DFT results

Q: What does r2SCAN meta-GGA give for Bi3AuO6 (P2/m)?
A: The centre of the most intense infrared absorption band is 440 cm-1, the maximum IR mode intensity is 1800 km/mol, the ΣI_IR is 8619 km/mol and the largest ωLO among the polar modes is 611 cm-1.

Q: What does r²SCAN+U give for NiPtTeO6 (P42nm)?
A: The average QTAIM charge of Ni is 1.42 e, the average QTAIM charge of Pt is 1.73 e, the average QTAIM charge of Te is 3.36 e and the average QTAIM charge of O is -1.09 e.

Task: estimate the r2SCAN meta-GGA result for Fe2Co5SiB2 (P4/mbm).
Answer: electron occupation of the 2p subshell per boron atom 2.8 and centroid of the occupied B 2p PDOS (EF = 0) -5.01 eV

Task: estimate the r2SCAN meta-GGA result for La6CO3N2 (C2/m).
Answer: electron occupation of the 5d subshell per lanthanum atom 1.6, centroid of the occupied La 5d PDOS (EF = 0) -2.77 eV, electron occupation of the 4f subshell per lanthanum atom 0.2, centroid of the occupied La 4f PDOS (EF = 0) -2.67 eV, electron occupation of the 2p subshell per carbon atom 3.1 and centroid of the occupied C 2p PDOS (EF = 0) -1.33 eV

Task: estimate the r²SCAN+rVV10 result for K3Tb2DySe6 (C2/m).
Answer: electron effective mass me* along the a direction 0.45 m₀, me* along b 0.45 m₀ and effective electron mass along c* 0.71 m₀

Task: estimate the r2SCAN meta-GGA result for FeRuP4 (P2/m) (at T = 300 K).
Answer: phonon frequency below which 50% of the heat is carried 141 cm-1 and phonon frequency below which 90% of the heat is carried 294 cm-1

Task: estimate the PET-OMAD-S (machine-learned potential) result for BaInCuS3 (Cmcm).
Answer: incompressibility 56 GPa

Task: estimate the r2SCAN meta-GGA result for Y2AlSi (Pmc21).
Answer: shear modulus μ 58.1 GPa, Young's modulus (Y) 140 GPa, ν 0.21, ρ 4.12 g/cm³, K 79.5 GPa and elastic anisotropy (universal index) 0.19

Task: estimate the r²SCAN+U result for CaMg6VO8 (P4/mmm).
Answer: per-axis rms displacement of Ca atoms from equilibrium at 298 K 0.057 Å, per-axis rms displacement of Mg atoms from equilibrium at 298 K 0.069 Å, per-axis rms displacement of V atoms from equilibrium at 298 K 0.056 Å and per-axis rms displacement of O atoms from equilibrium at 298 K 0.069 Å

Task: estimate the r²SCAN with HSE06 band edges result for vanadium incorporated on the Al sublattice in ordered AgAlSe0.5S1.5 (C2) (under the most favorable growth conditions for the defect).
Answer: E_form at the VBM (q = +2) -0.36 eV, E_form at the VBM (q = +1) -0.18 eV, E_form at the VBM (q = 0) 0.71 eV and E_form at the VBM (q = -1) 3.28 eV

Q: What does DFT-LDA give for SnGe (F-43m) (+3% biaxial strain in the (001) plane)?
A: The DOS within ~0.2 eV of EF is 0.070 states/eV per atom, the E_strained − E_unstrained is 12.12 meV/atom and the mean in-plane stress σ∥ (positive = tensile) is 2.329 GPa.

Q: What does r2SCAN meta-GGA give for Ba3GaN3 (P63/m)?
A: The position of the strongest Raman peak is 111 cm-1, the percent area of the most intense Raman band is 43, the scattering efficiency per unit path length and solid angle of the strongest Raman peak is 4900 ×10⁻⁹ per cm per sr, the Raman efficiency summed over all modes is 11000 ×10⁻⁹ per cm per sr and the average ion-clamped dielectric constant is 6.81.

Task: estimate the r2SCAN meta-GGA result for Al3Sn(BO3)4 (R32).
Answer: ⟨V_Bader⟩(Al) 3.2 Å^3, ⟨V_Bader⟩(Sn) 13.9 Å^3, ⟨V_Bader⟩(B) 1.4 Å^3 and ⟨V_Bader⟩(O) 12.5 Å^3

Q: What does r2SCAN meta-GGA give for the (001) ordered Ba0.75Sr0.05Ca0.2 surface (P4/mmm) (terminated by BaCa over 2 Ba)?
A: The work function φ is 2.45 eV.

Q: What does r²SCAN+U give for V7Sb3O24 (P1)?
A: The Nv at 300 K is 9.6e+20 cm^-3, the ΔE to next VB (same spin) is 0.01 eV and the splitting between the highest spin-up and highest spin-down valence states is 1.77 eV.

Q: What does r2SCAN meta-GGA give for LaAuGa (C2/m)?
A: The NN Ga–Ga separation is 2.53 Å, the distance between the nearest gold and gallium atoms is 2.65 Å and the distance between the nearest lanthanum and gold atoms is 3.17 Å.

Task: estimate the PET-OMat-S (machine-learned potential) result for Ba2Hg3Ga (Pmm2) (remark: doubtful: it relaxed to a cell whose proportions differ from the given one's by over 8%).
Answer: minimum optical phonon frequency ω_min at the Γ point (imaginary modes negative) 32.60 cm-1

Task: estimate the r²SCAN+rVV10 result for the (010) Y3GaSe2 surface (Immm) (8.6 Å thick) (remark: doubtful: it includes the strain energy of another functional's geometry).
Answer: surface formation energy 0.91 J/m²

Task: estimate the rSCAN result for ordered Cs0.25Rb0.25Li0.5Br (Amm2) (remark: doubtful).
Answer: harmonic average of the effective mass of holes over crystal directions 1.343 m₀

Task: estimate the r2SCAN meta-GGA result for BaAg2Ge2 (I4/mmm).
Answer: phonon free energy Fph(50 K) 18 meV/atom, phonon free energy Fph(100 K) 11 meV/atom, phonon free energy Fph(200 K) -18 meV/atom, phonon free energy Fph(298 K) -58 meV/atom, phonon free energy Fph(600 K) -227 meV/atom and phonon free energy Fph(1000 K) -511 meV/atom

Task: estimate the r2SCAN meta-GGA result for Au2Zn2Al (Pmmn).
Answer: formation energy -0.26 eV per atom

Task: estimate the r2SCAN meta-GGA result for DyPtAs (P63/mmc).
Answer: absorptive part of the interband relative permittivity at 3 eV 12 and absorptive part of the interband relative permittivity at 5 eV 8.9

Q: What does r²SCAN+rVV10 shifted to the HSE06 gap give for K3AuI2 (Immm)?
A: The optical absorption edge at 1 μm⁻¹ (direct transitions only) is 3.99 eV, the computed optical absorption onset relative to Eg is 0.03 eV, the optical absorption edge at 10 μm⁻¹ (direct transitions only) is 3.99 eV, the 589 nm absorption coefficient due to k-conserving transitions is 0.00 per μm and the maximum theoretical PV efficiency for a 0.5-micrometer-thick absorber (direct absorption only) is 0.0 %.

Q: What does DFT (PBEsol) give for Rb3CuI2 (Immm)?
A: The minimum optical phonon frequency ω_min at the Γ point (imaginary modes negative) is 34.05 cm-1.

Q: What does r²SCAN+rVV10 give for Pm-3m KMnF3(110) on P21/c As2Se3(010)?
A: The work of separation W_sep is 0.414 J/m², the minimum distance across the interface d_min is 2.77 Å and the interface dipole barrier is 0.410 eV.

Q: What does r2SCAN meta-GGA give for MgZn4Ge (F-43m)?
A: The absorptive part of the interband relative permittivity at 3 eV is 11 and the absorptive part of the interband relative permittivity at 5 eV is 2.0.

Q: What does MACE-MPA-0 (machine-learned potential) give for Au2Cu2Sn (I4mm)?
A: The formation energy is 0.00 eV per atom.

Task: estimate the r²SCAN+rVV10 with HSE06 band edges result for CaGe2O5(010)/BiOBr(001).
Answer: valence-band edge of CaGe2O5 above that of BiOBr -1.56 eV

Q: What does r²SCAN+rVV10 give for R3m GeTe(11-20) on R-3m Ca2PI(10-14)?
A: The work of separation W_sep is 0.615 J/m², the minimum distance across the interface d_min is 2.48 Å and the interface dipole barrier is 0.950 eV.

Task: estimate the r2SCAN meta-GGA result for Sc2NiPtC (P4/mmm).
Answer: plasma frequency ωp 3.78 eV, r.m.s. Fermi speed 3.82 ×10⁵ m/s, figure of merit ρ0λ 14.9 ×10⁻¹⁶ Ω m², minimum unscreened plasma frequency 3.45 eV, ħω_p (max) 4.37 eV and figure of merit ρλ along the optimal transport axis 10.2 ×10⁻¹⁶ Ω m²

Task: estimate the r²SCAN+rVV10 result for Tl2ZrBr5F (I4mm).
Answer: ⟨V_Bader⟩(Tl) 32.8 Å^3, ⟨V_Bader⟩(Zr) 11.9 Å^3, ⟨V_Bader⟩(Br) 34.8 Å^3 and ⟨V_Bader⟩(F) 19.2 Å^3

Q: What does DFT (PBEsol) give for TiPdCuAu (I-4m2) (remark: without LO-TO splitting)?
A: The highest phonon wavenumber at q = 0 (without LO–TO splitting) is 228 cm-1.